r²SCAN+rVV10 gives a film of Ti$_{2}$AlN(0001) on indium antimonide (111)A (remark: this method failed a lab check: work of separation) an ideal work of separation (W$_{sep}$) of 3.05 J/m^2. r²SCAN+rVV10 gives I4/mcm KInTe2(110) on P-31m InSiTe3(0001) an ideal work of separation (W$_{sep}$) of 0.223 J/m^2, a shortest distance across the interface of 3.62 Å and an interface dipole barrier of -1.14 eV.